[DFT-PBEsol] NiSiP2 (space group P-4m2): orientationally averaged ρλ figure of merit = 14.57 10⁻¹⁶ Ω m², basal-plane resistivity scaling figure of merit (ρ0λ) = 13.26 10⁻¹⁶ Ω m², ρ0λ along c = 18.16 10⁻¹⁶ Ω m², Poisson's ratio from the Hill-averaged bulk and shear moduli = 0.345, aggregate compressional wave velocity VP = 6.796 km s⁻¹, transverse elastic wave velocity in the polycrystal = 3.304 km s⁻¹